First-principles data

When VW2MoSi8 (P4/mmm) is calculated with DFT-r2SCAN, the volume of the conventional unit cell (12 atoms) is 158.3 Å³ and the volume per atom is 13.19 Å³.
When Ca2Ga2Al2Se3S5 (P1) is calculated with DFT-PBEsol (remark: doubtful: this method may have relaxed the cell to another structure than the given one), the unit cell volume is 327.9 Å³ and the number of formula units Z is 1.